DFT results

formula  symmetry  case  theory  remark  result
orthorhombic monocalcium silicate  Imma  -  DFT (r2SCAN)  -  EFG V_zz (Ca) -0.50 ×10²¹ V/m²; asymmetry parameter η of the Ca EFG tensor 0.40; Ca quadrupolar coupling constant C_Q (absolute value) 0.489 MHz; highest Ca NQR frequency 0.103 MHz; EFG V_zz (Si) -0.125 ×10²¹ V/m²; asymmetry parameter η of the Si EFG tensor 0.39
HfW2O8  P213  -  hybrid DFT (HSE06)  -  calculated smallest direct gap 5.54 eV
SiSe  Pnma  -  r²SCAN+rVV10  -  formation energy from the elements 0.03 eV atom⁻¹
Ti2AlN(0001)/In4Sn3O12(001) Schottky contact  -  -  r²SCAN+rVV10 with HSE06 band edges  this method failed a lab check: a barrier's change between two metals on one substrate  n-type barrier height -0.761 eV; p-type barrier height 3.54 eV
cubic NH4BPO4F  P2_13  (210) surface plane, terminated by half a plane of F, with HB2O beneath, from the bulk band edges  DFT (r2SCAN)  -  surface electron affinity 0.95 eV
tetragonal Pb3In5  P4/mmm  -  DFT (r2SCAN)  -  450 nm reflectance 83 %; 550 nm reflectance 84 %; 633 nm reflectance 84 %; 650 nm reflectance 83 %
Sc2Ga2Al  Fdd2  -  DFT (r2SCAN)  -  average Bader volume per Sc atom 12.5 Å^3; average Bader volume per Ga atom 25.4 Å^3; average Bader volume per Al atom 17.2 Å^3
Bi2Sn2Te5  P-3m1  -  r²SCAN with spin–orbit coupling  The undoped crystal's own electrons and holes change the coefficient by 10 μV/K or more up to 10¹⁹ per cm³ at 300 K, up to 10²⁰ at 600 K and up to 10²⁰ at 900 K, and the second set's often at heavier doping and lower temperature too. Those values hang on the overlap, and on giving electrons and holes the same relaxation time. r2SCAN can close a real gap. HSE06 gives these bands no gap  intrinsic a-axis thermopower at 300 K 103 μV/K; intrinsic a-axis thermopower at 600 K 81 μV/K; intrinsic a-axis thermopower at 900 K 65 μV/K; intrinsic Seebeck coefficient along the c axis at 300 K 255 μV/K; intrinsic Seebeck coefficient along the c axis at 600 K 263 μV/K; intrinsic Seebeck coefficient along the c axis at 900 K 226 μV/K
trigonal IrLiS2  P3m1  -  PET-OMat-S (machine-learned potential)  -  mean atomic volume 17.4 Å3/atom
monoclinic InScLa2O6  P2_1/c  -  DFT (r2SCAN)  -  hole eff. mass (16° from c) 1.3 m_0; m_h* along b 1.4 m_0; hole effective mass at 16 degrees from the direction perpendicular to the bc plane 1.6 m_0
monoclinic C10H11BrO3  Cc  -  r²SCAN+rVV10  -  E above hull 249 meV atom⁻¹; atomisation energy per atom 4.74 eV atom⁻¹; mass per unit volume 1.85 g/cm^3
CaAg4Sb2  R-3m  -  DFT (r2SCAN)  -  ⟨q_Bader⟩(Ca) 1.42 e; ⟨q_Bader⟩(Ag) -0.03 e; ⟨q_Bader⟩(Sb) -0.64 e
orthorhombic IrTa  Cmcm  -  r²SCAN+rVV10  -  formation energy from the elements -0.63 eV atom⁻¹
NbRh in contact with AlN(10-10)  -  -  r²SCAN with HSE06 band edges  this method failed its lab check  n-type barrier height 2.65 eV; p-type barrier height 2.96 eV
monoclinic Ti4Gd2O11  C2/c  (10-1) surface plane, O-terminated, with O and Gd beneath  DFT (r2SCAN)  -  Δz of surface O (positive away from the slab center) -0.10 Å
orthorhombic Zr3Ca5F22  P2_12_12  -  DFT (r2SCAN)  -  formation energy from the elements -4.18 eV atom⁻¹